Q: What does HSE06+SOC give for Bi$_2$Te$_3$ (bismuth telluride) (No. 42)?
A: The intrinsic a-axis conductivity per unit relaxation time (σ$_a$/τ) at T = 300 K is 0.16 ×10¹⁸ per Ω m s, the intrinsic a-axis conductivity per unit relaxation time (σ$_a$/τ) at T = 600 K is 2.1 ×10¹⁸ per Ω m s, the intrinsic a-axis conductivity per unit relaxation time (σ$_a$/τ) at T = 900 K is 5.7 ×10¹⁸ per Ω m s, the relaxation-time-normalized electrical conductivity of the undoped crystal parallel to the b axis at 300 K is 0.019 ×10¹⁸ per Ω m s, the relaxation-time-normalized electrical conductivity of the undoped crystal parallel to the b axis at 600 K is 0.30 ×10¹⁸ per Ω m s and the relaxation-time-normalized electrical conductivity of the undoped crystal parallel to the b axis at 900 K is 0.98 ×10¹⁸ per Ω m s.

Task: estimate the DFT (r2SCAN) result for Ca3Sn2O7 (Cmc21).
Answer: phonon thermal conductivity κ$_{ph}$ in the direction where it is highest, from the Boltzmann equation with r2SCAN at 300 K 5.30 W m⁻¹ K⁻¹